First-principles data

With HSE06, we obtain for the (100) surface of CsTiF4 in P4/nmm (ending in F over TiF, from the bulk band edges) a surface electron affinity (EA) of 2.32 eV.
With r2SCAN, we obtain for the (10-11) surface plane of 21R-carborundum (top layer Si, then C, Si, C and Si, from the bulk band edges) a surface electron affinity (EA) of 3.69 eV. In the lab, SiC (6H, P63mc) shows a surface electron affinity of 3.45 eV.
With HSE06, we obtain for the (10-1) surface plane of triclinic silver bichromate in P-1 (top layer O, then O and CrO, from the bulk band edges) a surface electron affinity (EA) of 5.72 eV.
Calculations on the (10-14) surface of TlTmSe2 in R-3m (ending in Se over TlTm, from the bulk band edges) with r2SCAN+rVV10 (remark: 4f levels left out) yield a surface electron affinity (EA) of 2.86 eV.
With r2SCAN, we obtain for the (0001) surface plane of rhombohedral Sr14Al8Ge3 in R-3 (top layer a half-occupied layer of Sr, then Al, from the bulk band edges) a surface electron affinity (EA) of 2.49 eV.
Calculations on the (100) surface plane of tetragonal cesium tribromocuprate(II) in I4/mmm (7.3 Å thick film) with LDA yield a surface electron affinity (EA) of 5.85 eV.
With HSE06, we obtain for the (100) surface plane of tetragonal silver difluoride in I4/mcm (8.3 Å thick film) a surface electron affinity (EA) of 7.29 eV.
With r2SCAN+rVV10, we obtain for the (01-1) surface plane of triclinic C10H18Cu2N4O10 in P-1 (top layer H, then H, a half-occupied layer of H and N, from the bulk band edges) a surface electron affinity (EA) of 3.29 eV.
With HSE06, we obtain for the (001) surface of Na3AlF6 in Immm (ending in NaF over NaAlF4, from the bulk band edges) a surface electron affinity (EA) of 0.67 eV.
With HSE06, we obtain for the (20-1) surface plane of monoclinic Cu10Hg3Zn2Sn5S20 in C2 (top layer S (out of CuS2), then Zn, S, Cu, S, Sn, CuS2, Hg, CuS2, Sn, S, Cu, S, Zn, CuS2 and Sn, from the bulk band edges) a surface electron affinity (EA) of 5.19 eV.
With HSE06, we obtain for the (010) surface of AgAlTeSe in Cc (ending in AgTe over AlSe, from the bulk band edges) a surface electron affinity (EA) of 3.77 eV.
With HSE06, we obtain for the (001) surface plane of tetragonal BeSiSb2 in I-42d (top layer a half-occupied layer of Sb, then BeSi, from the bulk band edges) a surface electron affinity (EA) of 3.93 eV.
With r2SCAN+rVV10, we obtain for the (100) surface plane of monoclinic C16H12CdCl2N4O2 in C2/c (top layer Cl, then Cd, from the bulk band edges) a surface electron affinity (EA) of 4.45 eV.
Calculations on the (20-21) surface plane of hexagonal Yb4Mg3H14 in P-62m (top layer 2 H (out of 5 H), then H, from the bulk band edges) with r2SCAN yield a surface electron affinity (EA) of 2.29 eV.
With rVV10, we obtain for a sheet of NbS2Br2 in C2/m (2 layers) a surface electron affinity (EA) of 4.28 eV.
With r2SCAN, we obtain for the (10-10) surface of CaAl12O19 in P63mc (ending in Ca (out of CaAl6O2) over O, half a plane of O, Al6O2 (out of CaAl6O2) and 2 O, from the bulk band edges) a surface electron affinity (EA) of 1.01 eV.
With HSE06+D3, we obtain for an isolated sheet of orthorhombic WSTe in Pmma (N = 3 layers) a surface electron affinity (EA) of 3.67 eV.
Calculations on the (001) surface of KNaZnSe2 in C2/c (10.8 Å film) with PBEsol yield a surface electron affinity (EA) of 2.68 eV.
With HSE06, we obtain for the (011) surface plane of triclinic BaCrP2O7 in P-1 (top layer O, then O and Ba, from the bulk band edges) a surface electron affinity (EA) of 0.68 eV.
Calculations on the (001) surface plane of monoclinic CoSi3P3 in P21 (top layer P, then SiP, from the bulk band edges) with HSE06 yield a surface electron affinity (EA) of 4.08 eV.
With HSE06, we obtain for the (110) surface plane of tetragonal In2GeTe in I-42d (top layer In, then GeTe, from the bulk band edges) a surface electron affinity (EA) of 4.41 eV.
With r2SCAN, we obtain for the (001) surface plane of monoclinic ZnRhF5 in C2/c (top layer a half-occupied layer of Rh, then F, from the bulk band edges) a surface electron affinity (EA) of 6.27 eV.
Calculations on the (10-1) surface plane of monoclinic BaV4O9 in P2/c (top layer O, then O, from the bulk band edges) with HSE06 yield a surface electron affinity (EA) of 4.22 eV.
With PBEsol, we obtain for a neutral Te-on-Ga antisite (next to 1 In, 1 Se and 2 Te) in a sheet of In6Ga2TeSe7 (32 atoms/cell) an electron affinity (EA) of 4.92 eV.